Crystal, Space group, Method, Remark, Result
Cr3Ni5, "Cmmm, no. 65", r²SCAN, -, total magnetic moment per formula unit 4.45 μB
Ba2BiCuSe4, "Cmc2_1, no. 36", r2SCAN+rVV10, -, net moment 0.00 μB/formula unit
Cd4S2SeTe, "I-4, no. 82", r2SCAN+rVV10, -, magnetic moment 0.00 μB/formula unit
CuMg24Te32Zn7, "P-42m, no. 111", r2SCAN+rVV10, -, magnetic moment 0.00 μB/formula unit
H11La4, "I4/mmm, no. 139", r2SCAN+rVV10, -, net moment 0.00 μB/formula unit
Rh3Fe, P63/mmc, TM, other calculations of this phase find no net moment, magnetic moment 3.48 μB per formula unit
In2SeTe, "Pm, no. 6", r²SCAN, -, magnetic moment 0.00 μB/formula unit
delafossite AgLuO2, -, r2SCAN+rVV10, -, net moment per formula unit 0.00 μB
Nb3O12Sr4Ti, "P4/mmm, no. 123", r²SCAN, -, total spin moment 0.00 μB/formula unit
Pt6Cd2B, Fm-3m, r²SCAN, -, net moment per formula unit 0.00 μB
CoRh5, "P4/mmm, no. 123", GGA-PBEsol, -, net magnetic moment 0.00 μB per formula unit
B2 ScCu, Pm-3m, GGA-PBE, -, net moment 0.00 μB/formula unit
calcium ferrite-type MgAl2O4, Pnma, r2SCAN0, -, magnetic moment per formula unit 0.00 μB
Y2Mn3Ni, R-3m, r²SCAN, -, net moment 0.00 μB/formula unit
CoPtAgAl, F-43m, GGA-PBEsol, doubtful; another spin order may be lower, total spin moment per formula unit 0.75 μB
LaMn2NaO6, "P4/mmm, no. 123", GGA-PBEsol, not the ground state, net magnetic moment 6.0 μB/formula unit
MoNb4SSe9, "R3m, no. 160", r2SCAN+rVV10, -, total spin moment 3.50 μB/formula unit
Co3Cu3Sb2, "P-4m2, no. 115", GGA-PBE, another spin order may be lower, M_tot per f.u. 2.65 μB
GeSbTe3, "R3m, no. 160", r2SCAN+rVV10, -, magnetic moment 0.00 μB per formula unit
C2CuK2O6, "C2/m, no. 12", r²SCAN, -, magnetic moment 1.00 μB/formula unit
C3Mg2, "Pnnm, no. 58", r²SCAN, -, magnetic moment 0.00 μB/formula unit
Au2Be, "I4/mmm, no. 139", GGA-PBE, -, total magnetic moment 0.00 μB per formula unit
Bi5Ir2O12, "C2/m, no. 12", GGA-PBEsol, -, magnetic moment 0.00 μB/formula unit
CsCl-type CuZr, -, LDA (VWN), -, total magnetic moment 0.00 μB per formula unit